First-principles data

r2SCAN predicts that Sr2Pd2Ga3 (space group #12) has a L* (CIELAB colour) of 77, an a* (CIELAB colour) of 2, a b* (CIELAB color) of 3 and a colour coordinate C* (CIELAB) of 3. r2SCAN predicts that BaPt3Ga4 (space group P4/mmm) has a L* (CIELAB colour) of 82, an a* (CIELAB colour) of -4, a b* (CIELAB color) of 7 and a colour coordinate C* (CIELAB) of 8. r2SCAN gives MgTaNi2 (space group #123) a L* (CIELAB colour) of 77, an a* (CIELAB colour) of 6, a b* (CIELAB color) of 5 and a colour coordinate C* (CIELAB) of 8. r2SCAN gives RhCu2Zn4 (space group Cmmm) a L* (CIELAB colour) of 86, an a* (CIELAB colour) of 0.00, a b* (CIELAB color) of 6 and a colour coordinate C* (CIELAB) of 6. r2SCAN gives Ta3PtN (space group Cmcm) a L* (CIELAB colour) of 80, an a* (CIELAB colour) of -1, a b* (CIELAB color) of 1 and a colour coordinate C* (CIELAB) of 2. r2SCAN gives Sc4AgAu2Ga (space group #166) a L* (CIELAB colour) of 69, an a* (CIELAB colour) of 3, a b* (CIELAB color) of -2 and a colour coordinate C* (CIELAB) of 4. r2SCAN predicts that Sm-type Y has a L* (CIELAB colour) of 78, an a* (CIELAB colour) of -1, a b* (CIELAB color) of 1 and a colour coordinate C* (CIELAB) of 1. r2SCAN predicts that BaPdAuGaSn (space group P4/nmm) has a L* (CIELAB colour) of 83, an a* (CIELAB colour) of -3, a b* (CIELAB color) of 9 and a colour coordinate C* (CIELAB) of 10. r2SCAN+rVV10 gives Cs3Y2ThS6 (space group #12) a L* (CIELAB colour) of 41, an a* (CIELAB colour) of -1, a b* (CIELAB color) of -8 and a colour coordinate C* (CIELAB) of 8. r2SCAN predicts that Cu2AsSe2S (space group #36) has a L* (CIELAB colour) of 60, an a* (CIELAB colour) of -6, a b* (CIELAB color) of -5 and a colour coordinate C* (CIELAB) of 8. r2SCAN predicts that CeCu2Si2 (space group I4/mmm) has a L* (CIELAB colour) of 77, an a* (CIELAB colour) of 1, a b* (CIELAB color) of 2 and a colour coordinate C* (CIELAB) of 2. r2SCAN gives In8Ga3Bi2 (space group #12) a L* (CIELAB colour) of 93, an a* (CIELAB colour) of 0.00, a b* (CIELAB color) of 0.00 and a colour coordinate C* (CIELAB) of 0.00. r2SCAN gives Au4GaBi (space group C2/m) a L* (CIELAB colour) of 85, an a* (CIELAB colour) of 1, a b* (CIELAB color) of 1 and a colour coordinate C* (CIELAB) of 2. r2SCAN predicts that Ba3AgIn2 (space group #65) has a L* (CIELAB colour) of 79, an a* (CIELAB colour) of -1, a b* (CIELAB color) of 1 and a colour coordinate C* (CIELAB) of 1. r2SCAN predicts that BaLaMg2Ru (space group #123) has a L* (CIELAB colour) of 73, an a* (CIELAB colour) of -3, a b* (CIELAB color) of 3 and a colour coordinate C* (CIELAB) of 5. r2SCAN gives Zr3Co2Au3 (space group #189) a L* (CIELAB colour) of 77, an a* (CIELAB colour) of 4, a b* (CIELAB color) of -1 and a colour coordinate C* (CIELAB) of 4. r2SCAN+rVV10 predicts that Y3Se2S2 (space group #12) has a L* (CIELAB colour) of 42, an a* (CIELAB colour) of 0.00, a b* (CIELAB color) of -15 and a colour coordinate C* (CIELAB) of 15. r2SCAN predicts that BaIr3Si7 (space group #167) has a L* (CIELAB colour) of 72, an a* (CIELAB colour) of -1, a b* (CIELAB color) of -3 and a colour coordinate C* (CIELAB) of 3. r2SCAN gives MgAgAu2 (space group #59) a L* (CIELAB colour) of 94, an a* (CIELAB colour) of -1, a b* (CIELAB color) of 7 and a colour coordinate C* (CIELAB) of 7. r2SCAN gives Mo2CrGe (space group #131) a L* (CIELAB colour) of 81, an a* (CIELAB colour) of 0.00, a b* (CIELAB color) of 5 and a colour coordinate C* (CIELAB) of 5. r2SCAN predicts that Sr2Cu4AgSb3 (space group P-4m2) has a L* (CIELAB colour) of 71, an a* (CIELAB colour) of 8, a b* (CIELAB color) of -3 and a colour coordinate C* (CIELAB) of 8. r2SCAN predicts that Mg2IrPd (space group #123) has a L* (CIELAB colour) of 84, an a* (CIELAB colour) of 0.00, a b* (CIELAB color) of 10 and a colour coordinate C* (CIELAB) of 10. r2SCAN gives Ti5MoC6 (space group C2/m) a L* (CIELAB colour) of 73, an a* (CIELAB colour) of 0.00, a b* (CIELAB color) of -4 and a colour coordinate C* (CIELAB) of 4. r2SCAN gives Fe2WSi (space group #123) a L* (CIELAB colour) of 78, an a* (CIELAB colour) of -1, a b* (CIELAB color) of 3 and a colour coordinate C* (CIELAB) of 3. r2SCAN gives C14 Ti2Ni3Si a L* (CIELAB colour) of 81, an a* (CIELAB colour) of -1, a b* (CIELAB color) of 1 and a colour coordinate C* (CIELAB) of 1. r2SCAN+rVV10 predicts that Ba2Au2P (space group #12) has a L* (CIELAB colour) of 68, an a* (CIELAB colour) of 2, a b* (CIELAB color) of 0.00 and a colour coordinate C* (CIELAB) of 2. r2SCAN gives BaNiZrS3 (space group Cmcm) a L* (CIELAB colour) of 67, an a* (CIELAB colour) of 2, a b* (CIELAB color) of 2 and a colour coordinate C* (CIELAB) of 3. r2SCAN predicts that Ca2Al3Si4 (space group #36) has a L* (CIELAB colour) of 84, an a* (CIELAB colour) of -1, a b* (CIELAB color) of 0.00 and a colour coordinate C* (CIELAB) of 1. r2SCAN predicts that Zr2MoB6 (space group #191) has a L* (CIELAB colour) of 74, an a* (CIELAB colour) of 1, a b* (CIELAB color) of 3 and a colour coordinate C* (CIELAB) of 3. r2SCAN predicts that EuZn2P2 (space group #164) has a L* (CIELAB colour) of 67, an a* (CIELAB colour) of -3, a b* (CIELAB color) of -4 and a colour coordinate C* (CIELAB) of 5. r2SCAN predicts that YbNi2Si2 (space group #139) has a L* (CIELAB colour) of 74, a b* (CIELAB color) of 14 and a colour coordinate C* (CIELAB) of 14. r2SCAN gives LaCuAsP (space group I4/mmm) a L* (CIELAB colour) of 70, an a* (CIELAB colour) of 4, a b* (CIELAB color) of -3 and a colour coordinate C* (CIELAB) of 5.